{"formula": "Al₂Ga₅InN₂P₆", "sg": "Cm", "xc": "r2SCAN meta-GGA", "crystal density [g/cm^3]": 4.060, "average distance from each atom to its closest neighbor [Å]": 2.220, "unit cell dimension a [Å]": 24.65, "lattice parameter b [Å]": 3.738, "lattice constant c [Å]": 6.517, "lattice angle β of the conventional cell [deg]": 95.15}